formula  symmetry  case  functional  surface energy per unit area [J/m^2]
YWN2  Pnma  (110) surface  r2SCAN meta-GGA  2.19
orthorhombic ZrGa2  Cmmm  (010) surface, 19.2 Å slab  PET-OMat-S (machine-learned potential)  1.18